{"formula": "Ga₂GeO₅", "sg": "Cmcm, #63", "case": "Sb-for-Ge substitution (Sb(Ge))", "xc": "DFT-HSE06", "(+1/-1) defect level above the top of the valence band [eV]": 4.36, "(+1/-1) defect level below the bottom of the conduction band [eV]": 0.18}
{"formula": "CaSn2O4", "sg": "Imma", "xc": "r²SCAN+SOC", "Seebeck tensor component S_aa at 900 K without doping [uV/K]": -522, "intrinsic b-axis thermopower at 900 K [uV/K]": 113, "S_c (undoped, 900 K) [uV/K]": -550}
{"formula": "FeCo₂Pt", "sg": "P4/mmm, #123", "xc": "DFT-r2SCAN", "net magnetization [μB per atom]": 1.8}
{"formula": "PtSbSe", "sg": "P3m1, #156", "xc": "TM", "near-Fermi-level density of states (DOS, window half-width ≈ 0.4 eV) [states/eV per atom]": 0.439}
{"formula": "EuAgSn₃", "sg": "I4mm, #107", "xc": "PBEsol+U", "near-Fermi-level density of states (DOS, window half-width ≈ 0.2 eV) [states/eV per atom]": 0.304, "near-E_F spin polarization [%]": 8.27, "maximum site-projected spin moment [Bohr magnetons]": 6.763}
{"formula": "MoSe₆ICl₆", "sg": "P-1, #2", "xc": "DFT-HSE06", "size of the largest magnetic moment inside any molybdenum atomic sphere [Bohr magnetons]": 0.71}
{"formula": "La₅Au₄In", "sg": "P4/mmm, #123", "xc": "DFT-r2SCAN", "La 5d PDOS at E_F (states/eV/La atom)": 0.96, "La 4f PDOS at E_F (states/eV/La atom)": 0.11, "Au 5d PDOS at E_F (states/eV/Au atom)": 0.082, "In 5s PDOS at E_F (states/eV/In atom)": 0.039, "In 5p PDOS at E_F (states/eV/In atom)": 0.29}
{"formula": "BaAgAs", "sg": "P-6m2, #187", "xc": "r²SCAN+rVV10", "mean Bader basin volume V_Bader of Ba [Å^3]": 27.2, "mean Bader basin volume V_Bader of Ag [Å^3]": 24.6, "mean Bader basin volume V_Bader of As [Å^3]": 30.5}
{"formula": "YMnPt₆", "sg": "P4/mmm, #123", "xc": "DFT-r2SCAN", "V_zz at the Y nucleus [×10²¹ V/m²]": -0.52, "electric field gradient asymmetry η at the yttrium nucleus": 0.00, "V_zz at the Mn nucleus [×10²¹ V/m²]": -0.27, "electric field gradient asymmetry η at the manganese nucleus": 0.00, "absolute value of the nuclear quadrupole coupling constant of manganese [MHz]": 2.17, "highest Mn NQR frequency [MHz]": 0.652}
{"formula": "RhAsTe", "sg": "P213", "case": "holes", "xc": "HSE06+SOC", "Seebeck coefficient S at T = 600 K and doping concentration 1e+18 cm⁻³ [uV/K]": 623, "Seebeck coefficient S at T = 600 K and doping concentration 1e+19 cm⁻³ [uV/K]": 426, "Seebeck coefficient S at T = 600 K and doping concentration 1e+20 cm⁻³ [uV/K]": 239, "Seebeck coefficient S at T = 600 K and doping concentration 1e+21 cm⁻³ [uV/K]": 95}
{"formula": "Ta4OTe9I4", "sg": "C2/c", "xc": "r²SCAN+rVV10", "formation energy [eV per atom]": -0.6}
{"formula": "Co4Ni4Ir", "sg": "I4/mmm", "xc": "DFT-r2SCAN", "imaginary part of the interband dielectric function at 3 eV": 15, "imaginary part of the interband dielectric function at 5 eV": 4.7}
{"formula": "amorphous Si2N2O", "case": "Re on Si's site, mean over sites", "xc": "DFT-HSE06", "remark": "this method failed its lab check in oxides; a learned potential made the glass", "U_eff (q = 0) [eV]": 1.25}
{"formula": "Mg8RuGa2", "sg": "C2/m", "xc": "DFT-r2SCAN", "V_zz at the Ru nucleus [×10²¹ V/m²]": -3.37, "electric field gradient asymmetry η at the ruthenium nucleus": 0.77, "absolute value of the nuclear quadrupole coupling constant of ruthenium [MHz]": 37.5, "highest Ru NQR frequency [MHz]": 10.3, "V_zz at the Ga nucleus [×10²¹ V/m²]": 5.13, "electric field gradient asymmetry η at the gallium nucleus": 0.57}
{"formula": "Mo₃N₂Cl₁₁", "sg": "Pca2₁, #29", "xc": "r²SCAN+U+rVV10", "effective mass of electrons [mₑ]": 23.00}
{"formula": "KFeHBP₂O₉", "sg": "P-1, #2", "xc": "r²SCAN+U", "24 component of the elastic stiffness tensor in Voigt notation [GPa]": -5.5, "25 component of the elastic stiffness tensor in Voigt notation [GPa]": 6.8, "26 component of the elastic stiffness tensor in Voigt notation [GPa]": -4.3, "34 component of the elastic stiffness tensor in Voigt notation [GPa]": -20.4, "35 component of the elastic stiffness tensor in Voigt notation [GPa]": 6.6, "36 component of the elastic stiffness tensor in Voigt notation [GPa]": -6.7}
{"formula": "LiSr₂NH₂", "sg": "Pnma, #62", "xc": "DFT-r2SCAN", "Pugh ratio (K/G)": 1.62, "longitudinal speed of sound [km s⁻¹]": 4.44, "transverse elastic wave velocity v_t [km s⁻¹]": 2.58, "Debye-averaged speed of sound [km s⁻¹]": 2.86, "θ_D [K]": 333, "theoretical minimum κ_L [W/m-K]": 0.82}
{"formula": "Co₆GaAl₅", "sg": "Cmmm, #65", "case": "(001)-oriented surface, top layer a half layer of GaAl₂, then 3 Co", "xc": "DFT-r2SCAN", "scalar surface stress ½ Tr f (positive if tensile) [N/m]": 3.0}
{"formula": "aluminum sulfide (Al₂S₃)", "sg": "Imm2, #44", "case": "in the unit cell of Al₂Se₃", "xc": "DFT-HSE06", "calculated direct gap E_g,dir [eV]": 3.256, "measured": "unstrained Al2S3 (P61): band gap = 4.1 eV"}
{"formula": "Ca₂Zn₃Al₅", "sg": "Ibam, #72", "xc": "DFT-r2SCAN", "current spin polarisation (positive for majority spin) [%]": 0.00, "ω_p,min over all directions [eV]": 3.55, "maximum plasma frequency over all directions [eV]": 5.18, "ρλ product [10⁻¹⁶ Ω m²]": 19.2, "product of bulk resistivity and mean free path along the most favourable axis [10⁻¹⁶ Ω m²]": 16.1, "(ρλ)_max (worst axis) [10⁻¹⁶ Ω m²]": 26.9}
{"formula": "Ag₂Ga₆Al", "sg": "P-6m2, #187", "xc": "DFT-r2SCAN", "average Bader charge of Ag [e]": -0.13, "average Bader charge of Ga [e]": -0.01, "average Bader charge of Al [e]": 0.33}
{"formula": "TiBiSe₂", "sg": "P-6m2, #187", "xc": "DFT-HSE06", "formation energy [eV per atom]": -0.9}
{"formula": "YNbCo₂Sb₂", "sg": "Pmn2₁, #31", "xc": "DFT-HSE06", "calculated direct gap E_g^dir [eV]": 1.41, "calculated SOC-corrected band gap [eV]": 1.33, "calculated direct gap E_g,dir with spin-orbit coupling included [eV]": 1.39}
{"formula": "Na₃Sr₃AlP₄", "sg": "P6₃mc, #186", "xc": "r²SCAN+rVV10", "E_hull [meV per atom]": 0.0, "atomization energy per atom [eV per atom]": 3.48, "density [g/cc]": 2.88}
{"formula": "In₇GaSe₈", "sg": "R3m, #160", "case": "two-dimensional (2D) nanosheet, 1 ML", "xc": "vdW-DF", "energy of cleavage [J m⁻²]": 0.2}
{"formula": "gallium oxide (Ga₂O₃)", "sg": "Im-3m, #229", "xc": "DFT-r2SCAN", "density [g/cc]": 5.71, "energy relative to competing phases [meV per atom]": 205, "atomization energy per atom [eV per atom]": 4.72, "measured": "Ga2O3 (α (corundum type), R-3c): density = 6.4762 g/cm³ (297 K, X-ray density); Ga2O3 (β, monoclinic, C2/m): cohesive energy = 4.9031 eV per atom (0 K)"}
{"formula": "ZrTiPd6", "sg": "P4/mmm", "xc": "DFT-r2SCAN", "formation energy [eV per atom]": -0.7}
{"formula": "Ca₄P₆O₁₉", "sg": "P-1, #2", "case": "native Ca interstitial (Caᵢ)", "xc": "DFT-HSE06", "remark": "further charges may be stable", "(+2/0) defect level above the top of the valence band [eV]": 4.54, "(+2/0) defect level below the bottom of the conduction band [eV]": 2.90}
{"formula": "LaY3B24", "sg": "P4/mmm", "xc": "DFT-r2SCAN", "remark": "metallic, and in good metals electrons carry most of the heat", "Pugh ratio (K/G)": 1.83, "longitudinal speed of sound [km s⁻¹]": 8.80, "transverse elastic wave velocity v_t [km s⁻¹]": 4.95, "Debye-averaged speed of sound [km s⁻¹]": 5.51, "θ_D [K]": 764, "theoretical minimum κ_L [W/m-K]": 2.3}
{"formula": "Co₃Be₁₃Al₂", "sg": "I-4m2, #119", "xc": "DFT-r2SCAN", "net magnetization [μB per atom]": 0.0}
{"formula": "CaAu₂F₁₂", "sg": "P-4m2, #115", "case": "CB electrons", "xc": "HSE06+SOC", "Seebeck coefficient S at T = 300 K and doping concentration 1e+18 cm⁻³ [uV/K]": -574, "Seebeck coefficient S at T = 300 K and doping concentration 1e+19 cm⁻³ [uV/K]": -377, "Seebeck coefficient S at T = 300 K and doping concentration 1e+20 cm⁻³ [uV/K]": -199, "Seebeck coefficient S at T = 300 K and doping concentration 1e+21 cm⁻³ [uV/K]": -82}
{"formula": "VMn₂CoIr₂Ga₂", "sg": "P-4m2, #115", "xc": "DFT-r2SCAN", "cell volume per atom [Å³/atom]": 13}